Calculated properties

Ni7Pd in P4/mmm by r2SCAN meta-GGA -> largest atomic moment 0.85 μB, magnetisation 0.73 T, size of the spin polarisation at Fermi level 77 %, lead of parallel spins over the best other order 82 meV per magnetic atom
Ag2ZnRuO4 in P2/c by r2SCAN meta-GGA (remark: the magnetic order is undecided) -> largest atomic moment 1.17 μB, magnetisation 0.23 T, size of the spin polarisation at Fermi level 100 %, lead of parallel spins over the best other order 0.0 meV per magnetic atom